crystal & symmetry & method & result \\
\hline
PtIr9 & P-6m2 & MACE-MPA-0 (machine-learned potential) & unit-cell volume (Z = 1) 145.5 Å³ \\
B2AsSb & R3m & PET-MAD-S 1.6 (machine-learned potential) & unit cell volume (hexagonal axes) 190.4 Å³; number of atoms in the cell 12; volume per atom 15.87 Å³ \\